Calculated properties

* lanthanum platinum nitride (La4PtN2) (Cmcm, no. 63): DFT (r2SCAN) total spin moment M_spin with spin–orbit coupling (SOC) 0.35 μB per formula unit
* RuAsP (Pmn2_1, no. 31): DFT (r2SCAN) E above hull 6 meV/atom, cohesive energy E_c 4.75 eV per atom, density 7.30 g cm⁻³ [experimental value: RuAsP (loellingite, Pnnm): density 7.41 g/cm³ (298 K)]
* Zr2CrCoIr2Al2 (P-4m2): DFT (r2SCAN) (remark: metallic, and in good metals electrons carry most of the heat) Pugh's ductility index (B/G) 2.23, P-wave velocity V_P 5.29 km s⁻¹, S-wave velocity V_S 2.80 km s⁻¹, average sound velocity 3.13 km s⁻¹, θ_D 374 K, minimal lattice thermal conductivity (k_min) 0.97 W/m-K
* InGa3N3As (P3m1): DFT (r2SCAN) a-axis lattice constant 3.456 angstrom, lattice parameter c 11.54 angstrom, density 6.129 g cm⁻³, average distance from each atom to its closest neighbor 2.042 angstrom
* BaAgBiTe3 (P21/m): r²SCAN + SOC (remark: The undoped crystal's own electrons and holes change the coefficient by 10 μV/K or more up to 10¹⁸ per cm³ at 300 K, up to 10¹⁹ at 600 K and up to 10²⁰ at 900 K, and the second set's often at heavier doping and lower temperature too. Those values, of which some even have their sign reversed, hang on the gap, and on giving electrons and holes the same relaxation time. r2SCAN usually makes a gap too narrow. HSE06 gives these bands a gap of 0.54 eV) thermopower S (undoped, best-conducting direction, 300 K) -251 μV/K, thermopower S (undoped, best-conducting direction, 600 K) -134 μV/K, thermopower S (undoped, best-conducting direction, 900 K) -96 μV/K, intrinsic thermopower along the second most conductive direction at 300 K -466 μV/K, intrinsic thermopower along the second most conductive direction at 600 K -292 μV/K, intrinsic thermopower along the second most conductive direction at 900 K -223 μV/K
* HgMg5Se4Te2 (P3m1): WC volume 29.1 Å^3/atom
* Al2Te2S (Cc, no. 9): r²SCAN+rVV10 density 3.92 g cm⁻³, energy relative to the most stable decomposition products 42 meV/atom, cohesive energy E_c 3.84 eV per atom
* Mn-Sn compound Mn3Sn (Pm-3m, no. 221), (111) slab: DFT (r2SCAN) work function Φ 4.16 eV